DFT results

formula, space group, theory, result
Cd2Rb2Po2S, C2/m, r²SCAN+rVV10, hole effective mass along [010] 0.24 mₑ; hole eff. mass (11° from c) 3.2 mₑ; hole effective mass m_h* at 11° from the (100) normal 6.0 mₑ
C10H12N2O2S, P-1, r²SCAN+rVV10, hole effective mass m_h* at 2° to the [011] axis 5.3 mₑ
CoLa2GeO6, R-3, r²SCAN+U, m_h* (ab plane) 3.1 mₑ; m_h* along c 3.7 mₑ
USmO4, R-3m, r²SCAN+U, m_h* (ab plane) 3.5 mₑ
K2Cu2MnBr6, C2/m, r²SCAN+U+rVV10, hole effective mass along [010] 1.1 mₑ; hole effective mass at 7° from the a axis 3.7 mₑ; m_h* (7° from c*) 34 mₑ
ScTl2RbF6, P21/c, r²SCAN, hole effective mass at 17° from the a axis 9.4 mₑ; hole effective mass along [010] 12 mₑ; m_h* (17° from c*) 17 mₑ
BiNa2Rb, Pmmn, r²SCAN+rVV10, hole effective mass along the a axis 0.29 mₑ; hole effective mass along [010] 2.1 mₑ; m_h* along c 8.2 mₑ
Li4Y3UTe8, R-3m, r²SCAN+rVV10, m_h* (ab plane) 23 mₑ; m_h* along c 34 mₑ